compound & symmetry & method & result \\
\hline
Ag-Ni-In compound AgNi$_{3}$In & C2/m & SevenNet-0 (machine-learned potential) & cell volume 286.7 Å³; number of formula units Z 4; volume per atom 14.34 Å³ \\
titanium tantalum carbide (TiTaC$_{2}$) & P4/mmm & GGA-PBEsol & cell volume 41.92 Å³; number of formula units Z 1; volume per atom 10.48 Å³ \\
H4NI & P4/nmm & HSE06+D3 & cell volume 165.7 Å³; number of atoms in the cell 12 \\
lithium lutetium tantalum oxide (LiLu$_{2}$TaO$_{6}$) & R3 & r2SCANh & cell volume (hexagonal axes) 367.5 Å³; number of formula units Z 3 \\
BiSCl & P2$_{1}$/m & rVV10 & cell volume (6 atoms) 171.6 Å³ \\
WMoBSi & P3m1 & PET-MAD-S 1.6 (machine-learned potential) & cell volume 52.02 Å³; number of atoms in the cell 4 \\
Ge$_{3}$Sb$_{2}$Se$_{3}$Te$_{3}$ & C2/m & SevenNet-0 (machine-learned potential) & cell volume 633.8 Å³; number of atoms in the cell 22; volume per atom 28.81 Å³ \\
La$_{2}$MgCSb & P4/mmm & r²SCAN & cell volume 124.4 Å³; number of atoms in the cell 5 \\
Sr2Ca2As2O & I4/mmm & r²SCAN & cell volume 343.7 Å³; number of formula units Z 2 \\
Cr4GeC2As & P-6m2 & r²SCAN & cell volume (Z = 1) 95.52 Å³ \\
niobium arsenide (NbAs) & Fm-3m & SevenNet-l3i5 (machine-learned potential) & cell volume 145.5 Å³; number of formula units Z 4 \\
magnesium bromide (MgBr$_{2}$) & Fm-3m & HSE06 & cell volume (Z = 4) 311.7 Å³ \\
TiSi$_{5}$N$_{8}$ & I-4 & GFN1-xTB (tight binding) & cell volume (28 atoms) 291.2 Å³; volume per atom 10.40 Å³ \\
potassium cadmium aluminum telluride (KCd$_{2}$AlTe$_{4}$) & Pmn2$_{1}$ & r²SCAN & cell volume 591.8 Å³; number of atoms in the cell 16; volume per atom 36.99 Å³ \\
Ti5V3C2N2 & Cm & r²SCAN & cell volume 285.8 Å³; number of formula units Z 2 \\
Pd-Ag compound Pd$_{3}$Ag & I4/mmm & r²SCAN & cell volume (8 atoms) 123.7 Å³ \\
ReSSe & R3m & optB88-vdW & cell volume (hexagonal axes, 9 atoms) 173.8 Å³; volume per atom 19.32 Å³ \\
HfMo3N4 & P-3m1 & GGA-PBEsol & cell volume (8 atoms) 81.67 Å³; volume per atom 10.21 Å³ \\
silver indium scandium oxide (Ag$_{2}$InScO$_{4}$) & P-3m1 & MACE-MPA-0+D3(BJ) (machine-learned potential) & cell volume 115.7 Å³; number of atoms in the cell 8; volume per atom 14.46 Å³ \\
La4Sb2AsS & P2/m & r2SCAN+rVV10 & cell volume (8 atoms) 247.8 Å³ \\
In2WO6 & P42/mnm & r²SCAN & cell volume 221.9 Å³; number of atoms in the cell 18 \\
InAl$_{2}$GaBAs$_{5}$ & Cm & HSE06 & cell volume (Z = 2) 435.4 Å³ \\
AuIn3 & I4/mmm & GGA-PBEsol & cell volume 178.3 Å³; number of formula units Z 2 \\
Nb-Zn compound NbZn & Fd-3m & r²SCAN & cell volume (Z = 48) 1514 Å³ \\